r2SCAN run on Cd5GeAs2S4 (#115) finished: shear modulus = 20 GPa, Young's modulus = 54 GPa